Calculated properties

| crystal | symmetry | theory | remark | total spin moment per formula unit [μB] |
|---|---|---|---|---|
| Er1 Se2 Tl1 | R-3m, no. 166 | HSE06 hybrid DFT | other calculations of this phase find no net moment | 3.0 |
| B1 Be3 Ta1 | Pm-3m, no. 221 | r2SCAN meta-GGA | - | 0.00 |
| As1 Li2 Na1 | Pnma, no. 62 | r2SCAN meta-GGA | - | 0.00 |
| Pt7 Ta1 W4 | C2, no. 5 | r2SCAN meta-GGA | - | 0.00 |
| O4 V1 W1 | I-4m2, no. 119 | DFT (PBE) | another spin order may be lower | 2.49 |
| C6 La1 Si1 | Pmmn, no. 59 | r2SCAN+D4 | - | 0.00 |
| Cs1 F3 | Pnnm, no. 58 | B3LYP | - | 0.00 |
| Co1 F4 Ni1 | Cmmm, no. 65 | PBEsol+U | - | 1.00 |
| Au1 Cl3 K1 | C2/m, no. 12 | r2SCAN+rVV10 | - | 0.00 |
| Al1 Co3 Ti2 | P4/mmm, no. 123 | TM | another spin order may be lower | 2.11 |
| Pd3 Pt1 Ti2 | Cmmm, no. 65 | r2SCAN meta-GGA | - | 1.30 |
| Nb1 S1 | I4₁md, no. 109 | r2SCAN meta-GGA | - | 0.00 |
| Mg2RuH2 | I4/mmm | r2SCAN meta-GGA | - | 0.00 |
| β-USi₂ | P6/mmm, no. 191 | DFT (PBE) | - | 0.00 |
| SrIr3O6 | C2/m | HSE06 hybrid DFT | the magnetic order is undecided | 1.0 |
| Ca2 F2 S1 | P-3m1, no. 164 | r2SCAN meta-GGA | - | 0.00 |
| Nd1 O4 Ta1 | Pnma, no. 62 | r2SCAN+rVV10 | 4f moments left out | 0.00 |
| Al1 Fe1 Ni6 | P4/mmm, no. 123 | r2SCAN meta-GGA | - | 6.34 |
| Co3Fe3Cu2 | Cmmm | r2SCAN meta-GGA | another spin order may be lower | 14.06 |
| spinel MnCr₂S₄ | Fd-3m, no. 227 | r2SCAN meta-GGA | not the ground state | 11.00 |
| Ca1 O3 Tc1 | Pm-3m, no. 221 | r2SCAN meta-GGA | - | 0.00 |
| Ga2 O3 | I4/mmm, no. 139 | r2SCAN+rVV10 | - | 0.00 |
| Mo1 Te4 Ti1 | P4/mmm, no. 123 | WC | another spin order may be lower | 2.35 |
| Pt1 Si1 Sm1 | I4₁md, no. 109 | PBEsol+U | other calculations of this phase find no net moment | 5.43 |